DFT results

With r2SCAN meta-GGA, we obtain for the Se(3d) photoemission peak of kesterite CZTSe (space group I-4) (reference: 2H-NbSe2, in space group 194) an electron binding energy with the valence band edge Ev taken as zero of 54.18 eV, a core-level binding energy shift of 1.08 eV, an initial-state term of the binding energy shift ΔEB of 0.83 eV and a relaxation contribution to the binding energy shift of 0.25 eV.